{"formula": "TaNb", "sg": "P2_1/m, no. 11", "xc": "DFT (PBE)", "conventional cell volume [Å³]": 72.76, "number of formula units Z": 2}
{"formula": "ZrSi4C5", "sg": "R3m, no. 160", "xc": "SevenNet-l3i5+D3(BJ) (machine-learned potential)", "unit-cell volume (hexagonal axes, Z = 3) [Å³]": 342.1}